First-principles data

| formula | space group | case | functional | result | experiment |
|---|---|---|---|---|---|
| zinc-blende CuBr | - | at 0.5 GPa | GFN1-xTB (tight binding) | calculated smallest direct gap 2.193 eV | CuBr (zincblende, F-43m) at ambient pressure: band gap = 3.1 eV |
| Zn8SeTe7 | P-42m | - | N12 | electron effective mass 0.09 m_e | - |
| K2CdSnBr6 | R3 | - | evGW0@r2SCAN | calculated band gap 3.38 eV | - |
| Ca3AlN3 | Cmce | at 600 K | r²SCAN | lattice thermal conductivity within one 100 nm grain (a) 2.0 W/(m K); lattice thermal conductivity within one 100 nm grain (b) 2.5 W/(m K); lattice thermal conductivity within one 100 nm grain (c) 2.2 W/(m K) | - |